Calculated properties

* NiThSe (nickel thorium selenide) in P6₃/mmc: r²SCAN unit cell volume (6 atoms) 116.6 Å³
* Sn3S2Br2 in C2/m: optB86b-vdW cell volume (14 atoms) 397.7 Å³, volume per atom 28.41 Å³
* Cs2WO3(TeO3) in P213: HSE06 volume of the conventional unit cell (40 atoms) 760.8 Å³
* Ag₃Cl₆I₂Sb in C2/m: r2SCAN+rVV10 volume of the conventional unit cell (24 atoms) 649.2 Å³
* C₇H₈As₂O₂ in Cc: r2SCAN+D3(BJ) unit cell volume 817.0 Å³, number of atoms in the cell 76, volume per atom 10.75 Å³
* cubic diamond (C): LAK volume of the unit cell 45.81 Å³, number of atoms in the cell 8
* BeZrB (beryllium zirconium boride) in P6̄m2: r²SCAN volume of the unit cell 35.25 Å³, number of atoms in the cell 3
* B1 ClCs: PBE unit cell volume (Z = 4) 352.9 Å³
* RhPt₃Sn₄ intermetallic in P2/m: r²SCAN cell volume (Z = 1) 159.8 Å³
* Bi₄Fe₂O₉ (bismuth iron oxide) in R3: r2SCAN+rVV10 unit cell volume (hexagonal axes, 135 atoms) 2036 Å³
* Zn3V2O8 in R-3m: SOGGA11 conventional cell volume (hexagonal axes) 459.9 Å³, number of atoms in the cell 39
* Rb2HgPdBr6 in I4/mmm: r2SCAN+rVV10 cell volume (20 atoms) 645.4 Å³
* Ru₇C (ruthenium carbide) in R3̄m: r²SCAN unit cell volume (hexagonal axes) 609.1 Å³, number of atoms in the cell 48, volume per atom 12.69 Å³
* MoTi₂Al intermetallic in Fm3̄m: PW91 cell volume V 257.8 Å³, number of atoms in the cell 16
* SnNbO₃ (tin niobium oxide) in R3m: r²SCAN volume of the conventional unit cell (hexagonal axes, 15 atoms) 205.1 Å³, volume per atom 13.67 Å³
* Ruddlesden-Popper Ba₂O₄Sn: HSE06 unit cell volume 228.8 Å³, number of formula units Z 2
* Zr₃SnSe₈ (zirconium tin selenide) in R3̄m: HSE06+D3(BJ) unit cell volume (hexagonal axes, Z = 3) 887.5 Å³
* KLi₂Au₃P₂ (potassium lithium gold phosphide) in R3̄m: r²SCAN volume of the conventional unit cell (hexagonal axes) 519.4 Å³, number of atoms in the cell 24, volume per atom 21.64 Å³
* WMo₂CrN₄ (tungsten molybdenum chromium nitride) in P3̄m1: PBE volume of the conventional unit cell (Z = 1) 77.66 Å³
* SiC in P-6m2: r²SCAN unit cell volume 17.98 Å³, number of atoms in the cell 2, volume per atom 8.988 Å³
* MgS₃SeZn₃ in P3m1: HSE06 unit cell volume (8 atoms) 171.3 Å³, volume per atom 21.41 Å³
* SSeSn₂Te₂ in P2: PBEsol unit-cell volume 364.7 Å³, number of formula units Z 2
* Ca₂HfRh₄Al intermetallic in I4/mmm: r²SCAN unit cell volume 276.8 Å³, number of atoms in the cell 16
* Ca4BiSe2I in I4/mmm: PBEsol unit-cell volume 466.5 Å³, number of atoms in the cell 16, volume per atom 29.16 Å³
* Na₃AgO (sodium silver oxide) in Pm3̄m: HSE06 conventional cell volume (Z = 1) 99.40 Å³
* MoCl3 in Pm-3m: r2SCAN+rVV10 volume of the unit cell (Z = 1) 114.1 Å³
* CdSnAs₂ (cadmium tin arsenide) in R3̄m: PBE+D3(BJ) unit cell volume (hexagonal axes) 274.1 Å³, number of formula units Z 3, volume per atom 22.84 Å³
* hcp Pb in P6₃/mmc: r²SCAN conventional cell volume 61.65 Å³, number of atoms in the cell 2, volume per atom 30.83 Å³
* C14 SrMg2 in P63/mmc: r²SCAN unit cell volume 376.9 Å³, number of atoms in the cell 12
* Ag₂CuGa₂ intermetallic in I4mm: vdW-DF3-opt1 unit cell volume 155.9 Å³, number of atoms in the cell 10
* BeAg2SiTe2Se2 in C2: HSE06 unit-cell volume 402.3 Å³, number of formula units Z 2
* HfNb4 in C2/m: rev-vdW-DF2 volume of the conventional unit cell 187.5 Å³, number of formula units Z 2, volume per atom 18.75 Å³